Computed values

According to PBEsol, trigonal In-Au-Ag-Sn compound InAuAgSn (P3m1) (fixed InAuPdSn cell) has a density of states within about 0.2 eV of the Fermi level of 0.295 states/eV per atom, a mean Fermi velocity of 11.22 10⁵ m/s, a Drude plasma energy (mean over directions) of 7.248 eV, a Drude plasma energy (in the basal plane) of 7.731 eV, a Drude plasma energy (along c) of 6.169 eV and a resistivity times mean free path, ρλ (mean over directions) of 11.32 10⁻¹⁶ Ω m². Experimentally, unstrained TiO2 (anatase, I41/amd) has a hole mass of 0.8 m_e (298 K). According to r²SCAN, anatase (TiO2) (+2% equibiaxial strain in (001), other strain components zero) has a hole mass (harmonic mean over directions) of 1.468 m_e, an energy relative to the unstrained cell of 13.19 meV/atom and a mean in-plane stress, positive in tension of 9.227 GPa. Experimentally, unstrained NbN (δ, cubic, B1 (rock-salt), Fm-3m) has a resistivity of 60 μΩ cm. According to PBEsol, delta′-NbN (P63/mmc) (-2% biaxial strain in the (0001) plane) has a resistivity at 300 K of 14.8 μΩ cm. At the rev-vdW-DF2 level, a sheet of tetragonal lead tin oxide PbSnO2 (P4mm) (2-layer slab) shows a cleavage energy of 0.56 J/m². At the r2SCAN+rVV10 level, tetragonal zinc sulfide ZnS2 (P-42_1m) shows a volume of 20.0 Å³ per atom. According to PBEsol, tetragonal B2AlPSb2 (I-4m2) has a lowest optical phonon at the zone centre (negative if imaginary) of 38.09 cm⁻¹. According to r2SCAN+U, tetragonal beryllium chromium oxide BeCr2O7 (I-4) has an energy of formation of -1.78 eV per atom. According to PET-OMAD-S (machine-learned potential), antifluorite Na2Se (biaxially strained by +0.5% in the (111) plane) has a mean lattice thermal conductivity at 300 K of 3.256 W/(m K), a lattice thermal conductivity across the c axis at 300 K of 3.205 W/(m K), a lattice thermal conductivity along the c axis at 300 K of 3.357 W/(m K) and a mean lattice thermal conductivity at 300 K with a single isotope of each element of 3.284 W/(m K). According to r2SCAN+U, tetragonal iron osmium oxide FeOsO4 (P-42_1m) has a net moment of 0.00 μB per atom. According to PBEsol, for the best-conducting or the mean polarisation, hexagonal Ba-Pb-Sn compound BaPbSn4 (P6/mmm) (wavelength: 800, thickness: 10) has an energy of the lowest plasmon for the best-conducting or the mean polarisation of 11.56 eV. According to HSE06, orthorhombic cesium gold arsenide Cs2AuAs (Cmcm) has a theoretical band gap of 1.46 eV. At the PBEsol+DMFT at 600 K with a fixed double counting, paramagnetic level, MnCo2H3 (Cmmm) (double counting: fixed, kelvin: 600) shows a paramagnet's gap by DMFT of 0.0 eV, a paramagnet's largest lasting local moment along one axis by DMFT of 3.0 μB and a largest instantaneous local moment along one axis by DMFT of 3.27 μB.